Compound & Space group & System & Method & Remark & Result \\
\hline
C$_{20}$H$_{26}$O$_{16}$Zn$_{2}$ & P$\bar{1}$ & - & r2SCAN+rVV10 & - & avg. Bader vol. (Zn) 9.6 Å³; avg. Bader vol. (H) 4.0 Å³; avg. Bader vol. (C) 8.4 Å³; avg. Bader vol. (O) 16.4 Å³ \\
SrZnBi₂ & I4/mmm, no. 139 & - & r2SCAN + spin-orbit coupling & The undoped crystal's own electrons and holes change the coefficient by 10 μV/K or more up to 10²⁰ per cm³ at 300 K, up to 10²¹ at 600 K and up to 10²¹ at 900 K, and the second set's often at heavier doping and lower temperature too. Those values, of which some even have their sign reversed, hang on the overlap, and on giving electrons and holes the same relaxation time. r2SCAN can close a real gap. HSE06 gives these bands no gap & undoped electrical conductivity over relaxation time along the a axis at 300 K 98 ×10¹⁸ per Ω m s; undoped electrical conductivity over relaxation time along the a axis at 600 K 150 ×10¹⁸ per Ω m s; undoped electrical conductivity over relaxation time along the a axis at 900 K 200 ×10¹⁸ per Ω m s; conductivity-to-relaxation-time ratio (undoped, c direction, 300 K) 6.3 ×10¹⁸ per Ω m s; conductivity-to-relaxation-time ratio (undoped, c direction, 600 K) 8.4 ×10¹⁸ per Ω m s; conductivity-to-relaxation-time ratio (undoped, c direction, 900 K) 9.7 ×10¹⁸ per Ω m s \\
hafnium titanium nickel germanide Hf$_{2}$TiNi$_{4}$Ge$_{4}$ & Immm & neutral nickel on the germanium site (9-fold site), simulation box of 33 atoms & optB88-vdW & - & density of electronic states g(E) within roughly 0.4 eV on either side of the Fermi level 0.552 states/eV per atom \\
Nb$_{2}$TaMo intermetallic & Cmm2 & - & SCAN & - & density of electronic states g(E) within roughly 0.2 eV on either side of the Fermi level 0.986 states/eV per atom; average band velocity magnitude at E$_{F}$ 5.184 10⁵ m/s \\
C$_{4}$H$_{11}$AuBIN$_{2}$ & P$\bar{1}$ & - & r2SCAN+rVV10 & - & bulk modulus B$_{0}$ 12 GPa \\
Cmce Ga(100) on R-3m Al4C3(0001) & - & - & r2SCAN+rVV10 with HSE06 band edges & this method failed a lab check: a barrier's change between two metals on one substrate & electron injection barrier 1.23 eV; hole injection barrier 0.914 eV \\
Sn2AsP & Amm2 & - & r²SCAN & - & single-crystal elastic constant C11 169 GPa; single-crystal elastic constant C12 43.5 GPa; single-crystal elastic constant C13 23.0 GPa; single-crystal elastic constant C22 169 GPa; single-crystal elastic constant C23 21.8 GPa; single-crystal elastic constant C33 84.3 GPa \\
sodium gold hafnium telluride NaAu$_{3}$HfTe$_{4}$ & P$\bar{4}$3m & - & HSE & - & calculated bandgap 1.41 eV \\